Computed values

SnO2, S migration by the interstitial mechanism, rutile, charge +2 | HSE06 (remark: this method missed its lab check) | migration barrier (along [0 0 1]): 1.39 eV
GeO₂ (P3₁21), migration of the Al interstitial, α-quartz, triply positive | r2SCAN | migration barrier (along [0 0 1]): 0.40 eV | upper bound on the migration barrier (in all three dimensions): 1.36 eV
MgO, K migration by the interstitial mechanism, rock-salt, charge +1 | RPA+ on HSE06's orbitals (remark: The lowest form's or the saddle's largest moves, in the smaller cell and then in HSE06, add up to over 0.8 Å, so HSE06's value is less sure; this method missed its lab check) | migration barrier (in all three dimensions): 1.38 eV
Ga₂O₃ (gallium oxide), migration of the Ag interstitial, β-phase, singly positive | RPA+ on HSE06's orbitals (remark: this method missed its lab check) | migration barrier (along [0 1 0]): 0.06 eV
La₂O₃ (lanthanum oxide) (P3̄m1), migration of the Cl interstitial, hexagonal, singly negative | HSE06 (remark: In r2SCAN a form with the displaced host atom further from the guest, or the host further rearranged, lies up to 0.4 eV below the lowest compact form) | migration barrier (within the (0 0 1) plane): 0.85 eV
Y₂O₃ (yttrium oxide) (Ia3̄), migration of the K interstitial, bixbyite, singly positive | r2SCAN | migration barrier (in all three dimensions): 1.57 eV
Ba₃SrTi₄O₁₂ (barium strontium titanium oxide) (I4mm), Ba vacancy (V(Ba)) diffusion, ion charge: 2, path: the easiest | HSE06 on a learned potential's paths | migration barrier: 4.18 eV
Ge, Pt migration by the interstitial mechanism, diamond-cubic, charge 0 | HSE06 | migration barrier (in all three dimensions): 0.44 eV
calciotantite (CaTa₄O₁₁), Ca vacancy (V(Ca)) diffusion, ion charge: 2, path: the easiest | HSE06 on a learned potential's paths | migration barrier: 1.90 eV
Si, migration of the Ge interstitial, doubly positive | HSE06 (remark: In r2SCAN, at the highest saddle, a mostly empty level lies below the host's valence edge, so the defect may not quite hold this charge there) | migration barrier (in all three dimensions): 1.39 eV
TiO₂ (titanium oxide), migration of the N interstitial, anatase, triply positive | CCSD(T) embedded in RPA+ (remark: this method missed its lab check) | migration barrier (in all three dimensions): 1.67 eV
InP (indium phosphide), migration of the Sb interstitial, triply positive | CCSD(T) embedded in RPA+ | migration barrier (in all three dimensions): 0.89 eV